Simulation summary

PET-OMAD-S (machine-learned potential) gives lanthanum yttrium sulfide (LaYS2) [P4/mmm, #123] a unit-cell volume (Z = 1) of 90.19 Å³.

PBEsol gives Ni2PI [P3m1] a unit cell volume (Z = 1) of 75.85 Å³.